DFT results

[r2SCAN] monoclinic K2LiPt2O6 [C2/m, no. 12]: bulk resistivity times mean free path along the axis where the product is largest = 481 ×10⁻¹⁶ Ω m², spin polarization of the current = -93 %